Calculated properties

compound; symmetry; system; theory; remark; result
ordered In₀.₇₅Al₀.₂₅Sb₀.₅As₀.₅; No. 160; -2.4% biaxial strain in the (0001) plane; r²SCAN; -; "density of states within about 0.2 eV of the Fermi level 0.026 states/eV per atom; energy relative to the unstrained cell 12.15 meV/atom; mean in-plane stress, positive in tension -2.772 GPa"
NbW₇; No. 123; at 8 GPa; r²SCAN; -; density of states within about 0.2 eV of the Fermi level 0.338 states/eV per atom
orthorhombic chromium monoboride; -; +3% shear strain between [001] and [010]; GGA-PBEsol; -; "density of states within about 0.2 eV of the Fermi level 0.666 states/eV per atom; mean Fermi velocity 3.410 10⁵ m/s; energy relative to the unstrained cell 5.543 meV/atom; shear stress 7.211 GPa"
Ni₃Cu₂; No. 166; -; TM; -; "density of states within about 0.2 eV of the Fermi level 0.949 states/eV per atom; spin polarisation near the Fermi level -62.03 %; largest spin moment on one atom 0.696 μB"
SrLaIr₂Ge₄; No. 38; (010)-oriented surface, 8.8 Å film; GGA-PBEsol; -; density of states within about 0.2 eV of the Fermi level 0.666 states/eV per atom
In₂Te; No. 12; (001)-oriented surface, 18.5 Å film; r²SCAN; -; density of states within about 0.2 eV of the Fermi level 0.306 states/eV per atom
Te; Pm-3m; (311) surface, 9.5 Å film; DFT-LDA; doubtful; density of states within about 0.2 eV of the Fermi level 0.450 states/eV per atom
TiPd; No. 129; on the lattice of TiAu; MS2; -; "density of states within about 0.2 eV of the Fermi level 1.184 states/eV per atom; mean Fermi velocity 2.509 10⁵ m/s"
TiPd₂Zn; No. 123; -; GGA-PBEsol; -; "density of states within about 0.2 eV of the Fermi level 0.933 states/eV per atom; mean Fermi velocity 2.670 10⁵ m/s; Drude plasma energy (mean over directions) 3.853 eV; Drude plasma energy (in the basal plane) 4.292 eV; Drude plasma energy (along c) 2.773 eV; resistivity times mean free path, ρλ (mean over directions) 10.54 10⁻¹⁶ Ω m²"
Sr₂PtCu; No. 160; -; GGA-PBEsol; -; "density of states within about 0.2 eV of the Fermi level 0.692 states/eV per atom; mean Fermi velocity 4.178 10⁵ m/s; shear modulus (Hill average) 11.39 GPa; Young's modulus (Hill average) 30.04 GPa; elastic constant C11 73.78 GPa; elastic constant C12 35.78 GPa"
CaRhMnSi₂; No. 119; -; GGA-PBEsol; -; "density of states within about 0.2 eV of the Fermi level 0.579 states/eV per atom; spin polarisation near the Fermi level -39.87 %; largest spin moment on one atom 2.309 μB"
FeCoSi; P63/mmc; on the lattice of FeCoGa; GGA-PBEsol; -; "density of states within about 0.2 eV of the Fermi level 1.108 states/eV per atom; spin polarisation near the Fermi level -47.12 %; largest spin moment on one atom 2.142 μB"
KSr₃Zn₂; No. 99; -; DFT-LDA; -; density of states within about 0.2 eV of the Fermi level 0.800 states/eV per atom
Sr₂SnPbSi; No. 6; +2.4% biaxial strain in the (010) plane; LDA (VWN); -; density of states within about 0.2 eV of the Fermi level 0.520 states/eV per atom
YCuBi2; P4/nmm; (101) surface, 8.1 Å film; r²SCAN; -; density of states within about 0.2 eV of the Fermi level 0.191 states/eV per atom
Nb₆Mn₅Ru; No. 71; (001)-oriented surface, 6.5 Å film; r²SCAN; -; "density of states within about 0.2 eV of the Fermi level 0.870 states/eV per atom; spin polarisation near the Fermi level -11.45 %; largest spin moment on one atom 3.187 μB"
WPd₂NiGe₂; No. 115; -; DFT-LDA; -; density of states within about 0.2 eV of the Fermi level 1.013 states/eV per atom
Ni2P; Fm-3m; -; DFT-LDA; -; "density of states within about 0.2 eV of the Fermi level 0.759 states/eV per atom; mean Fermi velocity 4.799 10⁵ m/s"
Pd₂Al; No. 12; -; HISS; -; density of states within about 0.2 eV of the Fermi level 0.215 states/eV per atom
D022 VNi₃; -; +1.5% biaxial strain in the (001) plane; DFT-LDA; -; "density of states within about 0.2 eV of the Fermi level 0.679 states/eV per atom; mean Fermi velocity 2.667 10⁵ m/s"
WC2; R-3m; -; GGA-PBEsol; -; density of states within about 0.2 eV of the Fermi level 0.248 states/eV per atom
CoPtNi; No. 156; +3% biaxial strain in the (11-20) plane; DFT-LDA; -; "density of states within about 0.2 eV of the Fermi level 1.251 states/eV per atom; mean Fermi velocity 3.107 10⁵ m/s; spin polarisation near the Fermi level -70.31 %; largest spin moment on one atom 1.815 μB"
HfNb₂N; No. 129; +3% biaxial strain in the (001) plane, other dimensions held; HSE; doubtful: the average over energy may be far from the value at the Fermi level itself, and can even change the other way; density of states within about 0.2 eV of the Fermi level 0.597 states/eV per atom
Mn₃Fe₄Co; No. 10; at 5 GPa; GGA-PBEsol; -; "density of states within about 0.2 eV of the Fermi level 1.435 states/eV per atom; spin polarisation near the Fermi level 30.35 %; largest spin moment on one atom 2.142 μB"
ordered CaPdSn₁.₅Ge₀.₅; No. 8; -; v2-sregTM; -; density of states within about 0.2 eV of the Fermi level 0.363 states/eV per atom
Ti₄Mo; No. 87; (101)-oriented surface, 8.7 Å film; HSE; -; density of states within about 0.2 eV of the Fermi level 0.868 states/eV per atom
ZrNi₆Al; No. 123; -3% biaxial strain in the (110) plane; r²SCAN-L; -; density of states within about 0.2 eV of the Fermi level 0.660 states/eV per atom
GdScSi; I4/mmm; +1.5% biaxial strain in the (001) plane; GGA-PBEsol; -; "density of states within about 0.2 eV of the Fermi level 0.861 states/eV per atom; spin polarisation near the Fermi level 13.38 %; largest spin moment on one atom 6.986 μB; energy relative to the unstrained cell 4.529 meV/atom; mean in-plane stress, positive in tension 2.228 GPa"
ordered Fe₃Ga₀.₅In₀.₅; No. 123; -; WC; -; "density of states within about 0.2 eV of the Fermi level 0.450 states/eV per atom; spin polarisation near the Fermi level -55.97 %; largest spin moment on one atom 2.467 μB"
2H-NbS2; P63/mmc; +3% uniaxial strain along [11-20]; HISS; -; density of states within about 0.2 eV of the Fermi level 0.744 states/eV per atom
Nb₃MoAl₂B₂; No. 156; -; MS-B86bl; -; density of states within about 0.2 eV of the Fermi level 0.373 states/eV per atom
BaSr₂MgBi₂O; No. 107; -; GGA-PBEsol; -; density of states within about 0.2 eV of the Fermi level 0.061 states/eV per atom